AuSn$_2$In (I-4m2) by PBEsol (remark: doubtful: the cell is unstable against strain in DFT) => elastic constant C11 53.78 GPa, elastic constant C12 85.50 GPa, elastic constant C13 64.14 GPa, elastic constant C33 75.59 GPa, elastic constant C44 6.21 GPa
PbBrF (P4/nmm) by revPBE (remark: it relaxed far from the starting structure; from a calculation that gave no moduli) => elastic constant C11 41.3 GPa, elastic constant C12 12.9 GPa, elastic constant C13 0.3 GPa, elastic constant C33 0.5 GPa, elastic constant C44 0.1 GPa, elastic constant C66 14.0 GPa
RuInF$_6$ (R-3m) by LDA (remark: not the ground state; doubtful) => elastic constant C11 32.57 GPa, elastic constant C12 78.22 GPa, elastic constant C13 48.31 GPa, elastic constant C33 197.6 GPa, elastic constant C44 -2.59 GPa
GaGe$_5$ (P-3m1) by PET-MAD-S 1.6 (machine-learned potential) (remark: doubtful: it relaxed to a cell whose proportions differ from the given one's by over 8%) => elastic constant C11 60.51 GPa, elastic constant C12 63.09 GPa, elastic constant C13 67.03 GPa, elastic constant C33 86.30 GPa, elastic constant C44 3.76 GPa
TaNi$_3$ (Pm-3n) by PBEsol (remark: doubtful: the cell is unstable against strain in DFT) => elastic constant C11 424.1 GPa, elastic constant C12 144.2 GPa, elastic constant C44 -21.00 GPa
MnFeHfGa$_2$ (I-4m2) by r2SCAN (remark: doubtful: the cell is unstable against strain in DFT) => elastic constant C11 84.87 GPa, elastic constant C12 172.3 GPa, elastic constant C13 69.89 GPa, elastic constant C33 190.8 GPa, elastic constant C44 72.23 GPa
Mn$_2$CoZn (F-43m) by SOGGA (remark: not the ground state) => elastic constant C11 117.1 GPa, elastic constant C12 116.9 GPa, elastic constant C44 126.1 GPa, largest spin moment on one atom 3.038 μB
PbLaS$_2$F (P4/nmm) by PBEsol (remark: doubtful: the cell is unstable against strain in DFT) => elastic constant C11 104.5 GPa, elastic constant C12 46.30 GPa, elastic constant C13 41.86 GPa, elastic constant C33 80.28 GPa, elastic constant C44 -14.61 GPa
Sn$_3$CdS$_4$ (P-43m) by PBEsol (remark: doubtful: the cell is unstable against strain in DFT) => elastic constant C11 42.13 GPa, elastic constant C12 42.50 GPa, elastic constant C44 -36.66 GPa
YZrInAl (P4mm) by PBEsol (remark: doubtful: the cell is unstable against strain in DFT) => elastic constant C11 59.52 GPa, elastic constant C12 117.6 GPa, elastic constant C13 67.63 GPa, elastic constant C33 105.8 GPa, elastic constant C44 49.53 GPa
AgCu (P6$_3$/mmc) by BEEF-vdW (remark: doubtful: the cell is unstable against strain in DFT) => elastic constant C11 58.06 GPa, elastic constant C12 87.17 GPa, elastic constant C13 50.14 GPa, elastic constant C33 108.1 GPa, elastic constant C44 23.33 GPa
FeGe(OH)$_6$ (P1) by r2SCAN+U (remark: in the model cell's axes, which needn't be the real crystal's) => elastic constant C11 164 GPa, elastic constant C12 37.3 GPa, elastic constant C13 40.2 GPa, elastic constant C33 180 GPa, elastic constant C44 38.6 GPa, elastic constant C66 42.2 GPa
Mn2SbN (P-6m2) by SevenNet-0 (machine-learned potential) (remark: not the ground state) => elastic constant C11 129.7 GPa, elastic constant C12 108.7 GPa, elastic constant C13 61.73 GPa, elastic constant C33 184.2 GPa, elastic constant C44 -0.27 GPa
W$_5$B$_{21}$ (P6$_3$/m) by vdW-DF2 (remark: in the model cell's axes, which needn't be the real crystal's) => elastic constant C11 569 GPa, elastic constant C12 96.4 GPa, elastic constant C13 130 GPa, elastic constant C33 474 GPa, elastic constant C44 233 GPa, elastic constant C66 236 GPa
Ru (Pm-3n) by PET-OMat-S (machine-learned potential) (remark: doubtful: the cell is unstable against strain in DFT) => elastic constant C11 451.8 GPa, elastic constant C12 192.9 GPa, elastic constant C44 -186.6 GPa
CsSCN (Pnma) by AM05 (remark: from a calculation that gave no moduli) => elastic constant C11 14.9 GPa, elastic constant C12 1.7 GPa, elastic constant C13 7.9 GPa, elastic constant C33 15.5 GPa, elastic constant C44 0.0 GPa, elastic constant C66 1.2 GPa
PbCdSTe (P3m1) by PBEsol (remark: doubtful: the cell is unstable against strain in DFT) => elastic constant C11 53.93 GPa, elastic constant C12 26.75 GPa, elastic constant C13 19.57 GPa, elastic constant C33 50.64 GPa, elastic constant C44 -16.46 GPa